First-principles data

| crystal | space group | case | method | average volume per atom [A^3/atom] |
|---|---|---|---|---|
| Ba3YSb2O9 | P-3m1, No. 164 | - | r2SCAN meta-GGA | 15.1 |
| Ga2CrPuO8 | Cmmm, No. 65 | - | r2SCAN meta-GGA | 10.8 |
| Sc4Ni6SnGe3 | Pm | - | r2SCAN meta-GGA | 15.3 |
| Ca2Zn4AlGe3 | P-4m2, No. 115 | - | r2SCAN meta-GGA | 18.9 |
| SnBi2Sb | R-3m, No. 166 | - | r2SCAN+rVV10 | 31.2 |
| Y6Bi3As2Te | C2/m, No. 12 | - | r2SCAN+rVV10 | 28.4 |
| V5Ge2B | I4/mcm, No. 140 | - | r2SCAN meta-GGA | 12.4 |
| Ba2Au4ZnGaIn2 | C222, No. 21 | under biaxial strain of +1% in the (001) plane | BEEF-vdW | 26.6 |